{"compound": "ScZrRuRh", "space_group": "F-43m", "method": "PBEsol", "Drude plasma energy (mean over directions) [eV]": 3.990, "resistivity times mean free path, ρλ (mean over directions) [10⁻¹⁶ Ω m²]": 17.57, "Poisson's ratio (Hill average)": 0.323, "longitudinal speed of sound in a polycrystal [km/s]": 5.614, "transverse speed of sound in a polycrystal [km/s]": 2.869, "elastic Debye temperature [K]": 375.6}